single-layer ZrS2 in contact with Co(10-10)
functional: r²SCAN+rVV10 with HSE06 band edges
remark: this method failed a lab check: a barrier's change between two contacts, against spectra
n-type barrier height: 0.479 eV
p-type barrier height: 1.507 eV

NiSi/BP(001)
functional: r²SCAN with HSE06 band edges
remark: this method failed a lab check: a barrier's change between two contacts on one III–V crystal; this method failed a lab check: a barrier's change between two nitrides or other such compounds on Si or Ge
n-type barrier height: 1.36 eV
p-type barrier height: 0.583 eV

NaF(001)/Na(110) interface
functional: r²SCAN+rVV10 with HSE06 band edges
n-type barrier height: 1.88 eV

Ta3Au on ZnO(10-10)
functional: r²SCAN with HSE06 band edges
remark: this method failed its lab check
n-type barrier height: -0.28 eV
p-type barrier height: 2.78 eV